Computed values

crystal & symmetry & system & theory & remark & result \\
\hline
C6F4N3S2 & C2/c & - & r2SCAN+rVV10 & - & formation enthalpy -0.38 eV per atom \\
antiperovskite OSnSr3 & - & native oxygen interstitial (O_{i}), Δμ at the growth limit of lowest defect ΔHf & r2SCAN+rVV10 with HSE06 band edges & further charges may be stable & defect formation energy at the valence band maximum (q = 0) 1.65 eV; defect formation energy at the valence band maximum (q = -1) 2.16 eV; defect formation energy at the valence band maximum (q = -2) 2.89 eV \\
spinel cadmium gallium oxide & - & - & r2SCAN shifted to the HSE06 gap & - & absorption threshold for vertical transitions at α = 10 μm⁻¹ 4.26 eV; direct-transition absorption coefficient α(589 nm) 0.00 per μm; photovoltaic efficiency limit of a 0.5 μm film from direct optical transitions 1.2 % \\
RbNdSiSe4 & P21/m & - & r2SCAN+rVV10 & 4f levels left out & energy above hull (E_hull) 0.0 meV per atom; density 4.68 g cm⁻³ \\
CdSe3Sn2 & I4/mmm & - & MACE-MPA-0 (machine-learned potential) & without LO-TO splitting & highest phonon wavenumber at q = 0 (without LO–TO splitting) 140 1/cm \\
HfS3Se3Sn2 & - & neutral tin-on-selenium antisite (Sn_{Se}) (next to 2 Hf and 1 Sn) in a sheet, relative to the pure elements, supercell of 27 atoms & SevenNet-l3i5 (machine-learned potential) & - & defect formation energy 1.45 eV \\
(110) O4TaTi surface & Cmmm & outermost layer O, subsurface Ti & r2SCAN meta-GGA & - & WF 4.57 eV \\
FeAsO & P21/c & - & r2SCAN meta-GGA & - & volume scaling exponent of the magnetic moment 1.07; bulk modulus B 97.3 GPa \\
GaO12P3Zr2 & R-3c & - & r2SCAN meta-GGA & - & density of states effective mass for electrons 12 m0; conduction band effective density of states Nc at room temperature 1e+21 cm⁻³; energy separation to the next conduction band 0.00 eV; hole effective mass mh* 5.8 m0; hole DOS mass mdh 6.6 m0; effective DOS Nv (T = 300 K) 4.3e+20 cm⁻³ \\
AgAlS4Si & I-4 & biaxial ε∥ = -0.5%, (001) plane & N12 & - & energy relative to the unstrained structure 0.220 meV per atom; average in-plane stress (σxx + σyy)/2 (tensile > 0) -0.196 GPa \\
CoF6KSb & P3 & - & r2SCAN+U & - & density of states effective mass for electrons 8.7 m0; conduction band effective density of states Nc at room temperature 6.4e+20 cm⁻³; energy difference from the first conduction band to the next with the same spin 0.76 eV; energy of the opposite-spin conduction band minimum above the CBM 0.91 eV; hole effective mass mh* 4.8 m0; hole DOS mass mdh 6.6 m0 \\
BaGe2Pd2 & P4/nmm & - & r2SCAN meta-GGA & - & optical reflectivity R at 450 nm 38 %; optical reflectivity R at 550 nm 62 %; optical reflectivity R at 633 nm 67 %; optical reflectivity R at 650 nm 68 % \\
Cs2OsCl4F2 & I4/mmm & - & r2SCAN+rVV10 shifted to the HSE06 gap & - & calculated blueshift of the absorption onset from the bandgap 1.13 eV; absorption threshold for vertical transitions at α = 10 μm⁻¹ 4.89 eV; direct-transition absorption coefficient α(589 nm) 0.00 per μm; photovoltaic efficiency limit of a 0.5 μm film from direct optical transitions 1.1 % \\
La17MnO36Sn6 & P1 & - & r2SCAN meta-GGA & - & atomic volume 17.2 Å3/atom \\
N6NbV2Zr3 & P3m1 & - & DFT (PBEsol) & - & minimum optical phonon frequency ω_min at the Γ point (imaginary modes negative) 99.37 1/cm \\
ClLa2N & R-3m & - & r2SCAN meta-GGA & - & bare Drude plasma energy 2.57 eV; minimum unscreened plasma energy over polarizations 0.87 eV; lowest-energy plasmon 2.59 eV; photon-energy span of the clear window above the plasmon 0.00 eV; negative of the ratio of the real to the imaginary part of the permittivity at 633 nm 1.0; fraction of incident sunlight absorbed by an opaque specimen 47 % \\